MoNbCN [#156] by GGA-PBE => unit cell volume 42.81 Å³, number of atoms in the cell 4
IrNbO₂Cl₄ [#12] by r2SCAN+rVV10 => cell volume V (16 atoms) 305.3 Å³, volume per atom 19.08 Å³